We ran r2SCAN+rVV10 on C4H12BKO12Sr (P1, #1) and found that its electron density of states mass is 5.3 m_e, its effective density of conduction states at 300 K is 3.1e+20 per cm³, its distance to the next conduction band is 0.52 eV, its hole mass is 11 m_e, its hole density of states mass is 10 m_e and its effective density of valence states at 300 K is 8.5e+20 per cm³.
We ran r2SCAN + SOC on conduction electrons in S3 Sc2 (C2/c, #15) and found that its Seebeck coefficient at 600 K (doping 1e+18 per cm³) is -593 μV/K, its Seebeck coefficient at 600 K (doping 1e+19 per cm³) is -398 μV/K, its Seebeck coefficient at 600 K (doping 1e+20 per cm³) is -224 μV/K and its Seebeck coefficient at 600 K (doping 1e+21 per cm³) is -82 μV/K.
When La6FeAs2 (P-62m) is calculated with r2SCAN+rVV10, the log moment slope with log volume is 1.87 and the hydrostatic bulk modulus is 49.8 GPa.
When Be1 Sn1 Th1 (P6_3/mmc, #194) is calculated with r²SCAN, the volume is 22.6 Å³ per atom.